Calculated properties

At the r²SCAN level, Yb3AuO6 in P-1 shows a spacing between the uppermost valence band and the next one of like spin of 0.00 eV.

According to r²SCAN, La3Pt2AgIn3 intermetallic in P-62m, #189 has a lanthanum 5d density of states at the Fermi energy per eV per lanthanum atom of 0.58, a lanthanum 4f density of states at the Fermi energy per eV per lanthanum atom of 0.077, a platinum 5d density of states at the Fermi energy per eV per platinum atom of 0.14, a silver 4d density of states at the Fermi energy per eV per silver atom of 0.044, an indium 5s density of states at the Fermi energy per eV per indium atom of 0.030 and an indium 5p density of states at the Fermi energy per eV per indium atom of 0.51.

According to r²SCAN shifted to the HSE06 gap, the lithium calcium copper nitride LiCa2CuN2 in P42/mnm, #136 has a computed absorption onset relative to the band gap of 0.04 eV, a lowest photon energy with direct absorption coefficient α_dir ≥ 10 μm⁻¹ of 2.57 eV, a direct absorption coefficient at 589 nm of 0.00 per μm and an ideal PCE at 0.5 μm absorber thickness (direct transitions only) of 19.1 %.

According to r²SCAN+U shifted to the HSE06 gap, Fe10O11F9 in P1, #1 has a refractive index in the long-wavelength limit of 2.50, an electronic contribution to the dielectric constant of 6.23, an index of refraction n for 589 nm light of 2.08, a long-wavelength Δn of 0.858, a Δn at 589 nm of 0.293 and a lowest photon energy with direct absorption coefficient α_dir ≥ 1 μm⁻¹ of 1.03 eV.

According to r²SCAN, La5Sc4Pt4 intermetallic in I4/m, #87 has a mean Bader atomic volume of lanthanum of 26.4 Å3, a mean Bader atomic volume of scandium of 15.8 Å3 and a mean Bader atomic volume of platinum of 35.1 Å3.

According to r²SCAN+rVV10, the thallium promethium terbium selenide Tl2PmTbSe4 in P2/m, #10 has an average electron effective mass of 0.80 m₀.

According to r²SCAN, La4In3Ga in P4/mmm has a DOS at the Fermi level of 0.42 per eV per atom.

According to RPA@r²SCAN, MgTaCoAu intermetallic in P4mm, #99 has an E_f of -0.13 eV/atom.

At the r²SCAN level, Sn-site In adjacent to an O vacancy in romarchite (SnO) shows a metastable (+1/0) CTL above the VBM of 0.32 eV and a metastable (0/−1) CTL above the VBM of 0.28 eV.

At the r²SCAN+rVV10 level, AcHBrCl in R3m shows an E above hull of 9 meV per atom, an atomisation energy per atom of 4.26 eV/atom, a crystal density of 5.46 g cm⁻³ and a spin-orbit-corrected formation energy per atom of -2.014 eV/atom.

At the GFN1-xTB (tight binding) level, Sn6SiC in P3m1 (-0.75% biaxial strain in the (0001) plane) shows a lowest Γ-point phonon frequency excluding acoustic modes (imaginary reported as negative) of -37.02 1/cm.

At the r²SCAN level, BaAuAlSn2 intermetallic in I4mm, #107 shows a mean Bader atomic volume of barium of 27.1 Å3, a mean Bader atomic volume of gold of 31.1 Å3, a mean Bader atomic volume of aluminum of 14.9 Å3 and a mean Bader atomic volume of tin of 29.2 Å3.

According to r²SCAN with HSE06 band edges, a largely disordered Al3Y/a-HfSiO4 gate stack, interfacial oxygen 4.5 nm⁻² (remark: a learned potential made the glass; doubtful) has a p-type barrier height of 5.213 eV.

According to HSE06, ThPa2O7 in R-3m has a computed energy gap of 4.61 eV.

At the r²SCAN level, the francium zinc hydride FrZnH3 in P21/c, #14 shows a hole effective mass along c of 0.82 m₀, a m_h* along b of 1.5 m₀ and a m_h* (⊥ bc plane) of 32 m₀.

At the r²SCAN level, PdPt4 intermetallic in Immm, #71 (remark: the magnetic order is undecided) shows a maximum magnetic moment on an individual atom of 0.31 Bohr magnetons, a saturation magnetisation μ_0M_s of 0.21 T, an absolute DOS spin polarization at E_F of 17 % and a magnetic energy difference ΔE = E_other − E_FM (lowest-energy other order) of 2 meV per magnetic atom.